Computed values

W2Fe2Ca3O12 (Pm)
functional: HSE
computed lowest direct bandgap: 3.42 eV
computed Eg^SOC: 3.35 eV

MnAg2GeS4 (I-42m)
functional: HSE
computed lowest direct bandgap: 1.94 eV

NpSc3Na3Se8 (R-3m)
functional: r²SCAN+rVV10
computed lowest direct bandgap: 1.50 eV
computed Eg^SOC: 1.19 eV

TaURb2S6 (R-3m)
functional: HSE
computed lowest direct bandgap: 0.79 eV